1. hcp Sc in P63/mmc: PET-OMAD-S (machine-learned potential) lowest zone-center optical phonon frequency (negative if imaginary) 137.1 cm-1
2. orthorhombic CsBaBr3 in Pnma, No. 62: DFT (PBEsol) lowest zone-center optical phonon frequency (negative if imaginary) 16.36 cm-1
3. cubic AgCu2Ge in Fm-3m, No. 225: PET-OMat-S (machine-learned potential) lowest zone-center optical phonon frequency (negative if imaginary) 119.4 cm-1
4. rock-salt TiN in Fm-3m, -3.6% uniaxial strain along [110], other dimensions held: DFT (PBE) lowest zone-center optical phonon frequency (negative if imaginary) 508.6 cm-1
5. tetragonal AlAg in P4/nmm, No. 129: DFT (PBEsol) lowest zone-center optical phonon frequency (negative if imaginary) 72.75 cm-1
6. cubic Ir2Sb in Fm-3m, No. 225: DFT (PBEsol) lowest zone-center optical phonon frequency (negative if imaginary) 154.0 cm-1, EPC constant λ 0.195, mean free path l_e of conduction electrons at 300 K 23.00 nm
7. cubic W7Ta in Pm-3, No. 200: DFT (PBEsol) lowest zone-center optical phonon frequency (negative if imaginary) 97.73 cm-1, EPC constant λ 0.314, mean free path l_e of conduction electrons at 300 K 7.932 nm
8. AlB2-type lutetium diboride in P6/mmm, No. 191: PET-OMAD-S (machine-learned potential) lowest zone-center optical phonon frequency (negative if imaginary) 236.8 cm-1
9. tetragonal KCuH3 in I4/mcm, No. 140: PET-OMat-S+D3(BJ) (machine-learned potential) lowest zone-center optical phonon frequency (negative if imaginary) 106.9 cm-1
10. NbW2 in P-3m1: DFT (r2SCAN) lowest zone-center optical phonon frequency (negative if imaginary) 157.8 cm-1
11. wurtzite boron phosphide, under 1.5 GPa: DFT (LDA) lowest zone-center optical phonon frequency (negative if imaginary) 212.8 cm-1
12. tetragonal In2AlN2Sb in I-4m2, No. 119: PET-MAD-S 1.6 (machine-learned potential) lowest zone-center optical phonon frequency (negative if imaginary) -65.06 cm-1
13. cubic YRh3Ga in Pm-3m, No. 221: DFT (PBEsol) lowest zone-center optical phonon frequency (negative if imaginary) -120.5 cm-1
14. hexagonal Rh3Pt in P-6m2, No. 187: DFT (PBEsol) lowest zone-center optical phonon frequency (negative if imaginary) 69.70 cm-1, 300 K lattice-scattering resistivity in the basal plane 13.14 uOhm cm, c-axis electron-phonon resistivity at 300 K 10.36 uOhm cm, EPC constant λ 0.523, mean free path l_e of conduction electrons at 300 K 3.829 nm
15. HfNiSi in F-43m, at 8 GPa: DFT (PBEsol) lowest zone-center optical phonon frequency (negative if imaginary) 263.3 cm-1, orientation-averaged phonon thermal conductivity at 300 K 43.10 W/m·K, Tr(κ_L)/3 at 300 K with zero isotopic mass variance 43.88 W/m·K
16. hexagonal silver aluminate (AgAlO2) in P63/mmc, No. 194, under 4 GPa: DFT (PBEsol) lowest zone-center optical phonon frequency (negative if imaginary) 45.10 cm-1, orientation-averaged phonon thermal conductivity at 300 K 50.70 W/m·K, in-plane (⊥ c) lattice thermal conductivity at 300 K 55.25 W/m·K, lattice thermal conductivity parallel to c (300 K) 41.61 W/m·K, Tr(κ_L)/3 at 300 K with zero isotopic mass variance 51.37 W/m·K
17. cuprite cuprous oxide: DFT (PBEsol) lowest zone-center optical phonon frequency (negative if imaginary) 64.57 cm-1
18. rhombohedral zinc silicon nitride (ZnSiN2) in R3m, No. 160: PBE+D3(BJ) lowest zone-center optical phonon frequency (negative if imaginary) 163.1 cm-1
19. TiMo2 in I4/mmm: DFT (r2SCAN) lowest zone-center optical phonon frequency (negative if imaginary) 221.8 cm-1, 300 K lattice-scattering resistivity in the basal plane 7.910 uOhm cm, c-axis electron-phonon resistivity at 300 K 18.73 uOhm cm, EPC constant λ 0.349, mean free path l_e of conduction electrons at 300 K 8.690 nm
20. TiSiO4 in F-43m: LAK lowest zone-center optical phonon frequency (negative if imaginary) -29.52 cm-1
21. trigonal TaNbCN in P3m1, No. 156: DFT (PBEsol) lowest zone-center optical phonon frequency (negative if imaginary) 149.0 cm-1, 300 K lattice-scattering resistivity in the basal plane 23.37 uOhm cm, c-axis electron-phonon resistivity at 300 K 35.07 uOhm cm, EPC constant λ 0.540, mean free path l_e of conduction electrons at 300 K 3.925 nm
22. KLaS2 in R-3m, at 4.5 GPa: DFT (PBEsol) lowest zone-center optical phonon frequency (negative if imaginary) 121.6 cm-1, orientation-averaged phonon thermal conductivity at 300 K 6.761 W/m·K, in-plane (⊥ c) lattice thermal conductivity at 300 K 7.785 W/m·K, lattice thermal conductivity parallel to c (300 K) 4.713 W/m·K, Tr(κ_L)/3 at 300 K with zero isotopic mass variance 6.804 W/m·K
23. hexagonal TaScS2 in P-6m2, No. 187: DFT (PBEsol) lowest zone-center optical phonon frequency (negative if imaginary) -65.21 cm-1
24. hexagonal Rh3Cu in P-6m2, No. 187: DFT (PBEsol) lowest zone-center optical phonon frequency (negative if imaginary) 92.98 cm-1, 300 K lattice-scattering resistivity in the basal plane 11.92 uOhm cm, c-axis electron-phonon resistivity at 300 K 16.10 uOhm cm, EPC constant λ 0.397, mean free path l_e of conduction electrons at 300 K 4.513 nm
25. beta-tungsten disilicide, biaxially strained by -4.5% in the (0001) plane, cell otherwise fixed: MACE-MPA-0+D3(BJ) (machine-learned potential) lowest zone-center optical phonon frequency (negative if imaginary) 148.6 cm-1
26. Na2MoO4 in Fd-3m: AM05 lowest zone-center optical phonon frequency (negative if imaginary) 112.2 cm-1
27. orthorhombic TiNbCo4Al2 in Pmm2, No. 25: PET-OMat-S (machine-learned potential) lowest zone-center optical phonon frequency (negative if imaginary) 131.1 cm-1
28. hexagonal Zr2RuB in P63/mmc, No. 194: DFT (r2SCAN) lowest zone-center optical phonon frequency (negative if imaginary) 66.01 cm-1
29. 2H-zinc sulfide, ε = +1% along [0001], all other strain components zero: PET-OMat-S (machine-learned potential) lowest zone-center optical phonon frequency (negative if imaginary) 76.89 cm-1
30. L11 PtCu, +3% strain applied along the [0001] axis: DFT (PBEsol) lowest zone-center optical phonon frequency (negative if imaginary) 102.6 cm-1, 300 K lattice-scattering resistivity in the basal plane 3.008 uOhm cm, c-axis electron-phonon resistivity at 300 K 4.632 uOhm cm, EPC constant λ 0.156, mean free path l_e of conduction electrons at 300 K 25.52 nm
31. tetragonal VZr2N3 in I4/mmm, No. 139: MACE-MPA-0 (machine-learned potential) (remark: not the ground state) lowest zone-center optical phonon frequency (negative if imaginary) 112.9 cm-1
32. WNbMo2 in P2/m: DFT (PBEsol) lowest zone-center optical phonon frequency (negative if imaginary) 159.1 cm-1, EPC constant λ 0.237, mean free path l_e of conduction electrons at 300 K 20.73 nm